[DFT-r2SCAN] tetragonal Ba3Hf2O7 (space group I4/mmm), calculated at 600 K: phonon frequency below which 50% of the heat is carried = 60 1/cm, phonon frequency below which 90% of the heat is carried = 313 1/cm